intermetallic YIr2Al2 (I4/mmm), 193Ir Mössbauer effect | r2SCAN | isomer shift against Ir metal (Ir): 1.66 mm/s
intermetallic MgFe2Rh4Al (P4/mmm) | r2SCAN | shear modulus: 109 GPa | Young's modulus: 275 GPa | Poisson ratio: 0.27 | density: 8.79 g/cm³ | hydrostatic bulk modulus: 195 GPa | universal anisotropy index: 0.07
Ca4SnAs (P4/mmm) | HISS | theoretical band gap: 0.00 eV
intermetallic HfCuGa (P6_3/mmc) | r2SCAN | nearest neighbours (Cu–Ga): 2.42 Å | nearest neighbours (Hf–Cu): 2.89 Å
ruthenium iridium germanide RuIrGe2 (Pmc2_1) | r2SCAN | bulk modulus: 206 GPa
intermetallic V3Ir2Pt (Imma) | r2SCAN | Curie Weiss temperature: -174 K
SbTe (P-3m1) | r2SCAN+rVV10 | theoretical band gap with spin-orbit coupling: 0.00 eV
SrCo2AsN (Cmcm) | r2SCAN | mean Bader charge (Sr): 1.41 e | mean Bader charge (Co): 0.39 e | mean Bader charge (As): -0.81 e | mean Bader charge (N): -1.39 e
Sr2AgSbO6 (P2_1/c), p-type transport | r2SCAN+SOC (remark: The undoped crystal's own electrons and holes change the coefficient by 10 μV/K or more up to 10¹⁸ per cm³ at 900 K, and the second set's often at heavier doping and lower temperature too. Those values hang on the gap, and on giving electrons and holes the same relaxation time. r2SCAN usually makes a gap too narrow) | highest power factor over relaxation time (300 K): 14 ×10¹⁰ W/(m K² s) | highest power factor over relaxation time (600 K): 21 ×10¹⁰ W/(m K² s) | highest power factor over relaxation time (900 K): 22 ×10¹⁰ W/(m K² s)
strontium lanthanum tantalum nitride Sr2LaTaN4 (Pmn2_1) | r2SCAN shifted to the HSE06 gap | refractive index at long wavelengths: 2.30 | electronic permittivity: 5.29 | refractive index at 589 nm: 2.42 | birefringence at long wavelengths: 0.057 | birefringence at 589 nm: 0.085 | Abbe number: 14
YRh2 (110) (Fd-3m)/Cs2PtCl6 (110) (Fm-3m) junction | r2SCAN+rVV10 | shortest distance across: 2.61 Å | interface dipole: -1.34 eV
lithium barium antimonide LiBaSb (P6_3/mmc) | MN15 | theoretical smallest direct gap: 2.344 eV
C2H10Ga2Ge4N2O12 (P-1) | r2SCAN+rVV10 | mean electron effective mass: 0.58 electron masses
YbSnI4 (P2/m) | r2SCAN+rVV10 shifted to the HSE06 gap | theoretical onset above band gap: 0.13 eV | onset of direct absorption at 10 per μm: 3.31 eV | direct absorption at 589 nm: 0.00 per μm | efficiency of an ideal solar cell 0.5 μm thick by direct absorption: 11.3 %
ordered Ba0.5Sr0.5Sn2 (P2/m) | r2SCAN | mean Bader charge (Ba): 1.24 e | mean Bader charge (Sr): 1.38 e | mean Bader charge (Sn): -0.66 e
dizirconium carbide (P-3m1) | r2SCAN | density: 6.18 g/cm³ | cohesive energy: 7.03 eV/atom | states at Fermi level: 0.497 per eV per atom
intermetallic Zr2Fe3Co (R-3m) | r2SCAN | unscreened plasma energy of free electrons: 3.70 eV | least unscreened plasma energy over polarisations: 3.63 eV | lowest plasmon: 17.36 eV | plasmonic quality −ε1/ε2 at 633 nm: 0.03 | sunlight absorbed by an opaque piece: 41 % | daylight through a 10 nm film: 18 %
C10H17N5O5 (P21) | r2SCAN+rVV10 | mean electron effective mass: 8.30 electron masses
LaMg6In2 (P4/mmm) | r2SCAN | theoretical band gap: 0.00 eV
indium ruthenium nickel carbide InRuNi2C (P4/mmm) | PBEsol+DMFT | largest lasting moment of a d shell in the paramagnet: 0.133 μB | largest instantaneous moment of a d shell: 1.502 μB | mass enhancement of the quasiparticles: 1.250
ilmenite-type zinc metagermanate (R-3) | PET-OMAD-S (machine-learned potential) | volume: 9.9 Å³ per atom
Re3Se4Cl (P-1) | r2SCAN+rVV10 | elastic constant (C11): 132 GPa | elastic constant (C12): 13.5 GPa | elastic constant (C13): 14.0 GPa | elastic constant (C22): 127 GPa | elastic constant (C23): 15.8 GPa | elastic constant (C33): 39.6 GPa
ordered Si0.5Sn0.5 (Pmma), +3.6% isotropic strain within the (001) plane | vdW-DF-C09 | energy relative to the unstrained cell: 17.17 meV/atom | mean in-plane stress, positive in tension: 2.822 GPa
LaPtGaSi (Cmcm) | MACE-MPA-0 (machine-learned potential) | formation energy: -0.99 eV per atom